Simulation summary

vdW-DF-cx run on InMgF3 [Pm-3m] finished: lowest optical phonon at the zone centre (negative if imaginary) = 73.67 cm⁻¹
PET-MAD-S 1.6 (machine-learned potential) run on Co2SbAsSe2 [P21] finished: lowest optical phonon at the zone centre (negative if imaginary) = 110.1 cm⁻¹
DFT (r2SCAN) run on ScBiS2 [C2/c] finished: lowest optical phonon at the zone centre (negative if imaginary) = 11.38 cm⁻¹
MACE-MPA-0 (machine-learned potential) run on Sc3GeSe2 [Immm], +1.5% uniaxial strain along [100] finished: lowest optical phonon at the zone centre (negative if imaginary) = 94.79 cm⁻¹
DFT (r2SCAN) run on SnGe6C [P3m1], +1.5% uniaxial strain along [0001] finished: lowest optical phonon at the zone centre (negative if imaginary) = 46.13 cm⁻¹
DFT-PBEsol run on RbNaMg2P2 [P4mm], on the lattice of KNaMg2P2 finished: lowest optical phonon at the zone centre (negative if imaginary) = 96.61 cm⁻¹, mean electronic relative permittivity = 6.765, long-wavelength refractive index (mean over directions) = 2.601
PET-OMat-S (machine-learned potential) run on MgCd2Hg2Te5 [R3m] finished: lowest optical phonon at the zone centre (negative if imaginary) = 17.01 cm⁻¹
MACE-MPA-0 (machine-learned potential) run on Ti4Si3O [Cmmm] finished: lowest optical phonon at the zone centre (negative if imaginary) = -25.41 cm⁻¹
DFT-PBEsol run on In4GaP2Sb3 [R3m], +2.4% biaxial strain in the (0001) plane, other dimensions held finished: lowest optical phonon at the zone centre (negative if imaginary) = 27.79 cm⁻¹
DFT (r2SCAN) run on SrFeCoSi2 [I-4m2] finished: lowest optical phonon at the zone centre (negative if imaginary) = 150.7 cm⁻¹
DFT-PBEsol run on CoNiZnGa [I-4m2] finished: lowest optical phonon at the zone centre (negative if imaginary) = 194.0 cm⁻¹
DFT-PBEsol run on Nb4ZnC2P [P-6m2] finished: lowest optical phonon at the zone centre (negative if imaginary) = 101.5 cm⁻¹, resistivity from phonons at 300 K (in the basal plane) = 27.35 μΩ cm, resistivity from phonons at 300 K (along c) = 28.04 μΩ cm, electron-phonon coupling constant λ = 0.261, electrons' mean free path at 300 K = 8.664 nm